Computed values

Task: estimate the r²SCAN result for triclinic C6H10O3 (space group No. 2).
Answer: electronic band gap at the r2SCAN level without SOC 2.84 eV

Task: estimate the r²SCAN result for C8H13F2N3O3S (space group P21).
Answer: electronic band gap at the r2SCAN level without SOC 3.19 eV

Task: estimate the r²SCAN result for trigonal Sr2SeAt2 (space group No. 164).
Answer: electronic band gap at the r2SCAN level without SOC 2.99 eV

Q: What does r²SCAN give for SrLa2ZrO6 (space group R3)?
A: The electronic band gap at the r2SCAN level without SOC is 4.71 eV.